r²SCAN predicts that CsZr6C4Sb3 in No. 166 (remark: the magnetic order is undecided) has a total spin moment per formula unit of 0.95 μB.
r²SCAN predicts that U4Ir7Si6 in No. 229 has a net magnetic moment of 0.00 μB/formula unit.
r2SCAN+rVV10 predicts that RbAuCl4 in No. 15 has a net magnetic moment of 0.00 μB/formula unit.
r²SCAN gives Ir3PtGaGe3 in Pm a magnetic moment of 0.00 μB per formula unit.
r²SCAN predicts that PrCo3Cu2 in P6/mmm (remark: 4f moments left out) has a net magnetic moment of 0.00 μB per formula unit.
r²SCAN predicts that LiCu4Au3 in No. 123 has a net moment m per formula unit of 0.00 Bohr magnetons.
PBEsol predicts that Fe2GaGe in No. 225 has a total spin moment per formula unit of 0.32 μB.
r2SCAN+rVV10 gives TlAg3Br2Cl6 in No. 12 a net magnetic moment of 0.00 μB/formula unit.
r²SCAN predicts that La4CuSb4 in P-43m has a magnetic moment per formula unit of 0.00 μB.
r²SCAN gives Rb4Au5 in No. 12 a total magnetic moment of 0.00 μB per formula unit.
r2SCAN0 predicts that Ga7Ru(BF4)8 in No. 1 (remark: the magnetic order is undecided) has a total magnetic moment of 3.00 μB/formula unit.
r²SCAN gives La5Pb3C in No. 193 a net magnetic moment of 1.15 μB/formula unit.